DFT results

Within AM05, tetragonal AgCdHgGaTe4 (space group I-4) is found to have a mixing energy relative to AgCd2GaTe4 and AgHg2GaTe4 in the I-42m structure of 1.051 meV atom⁻¹.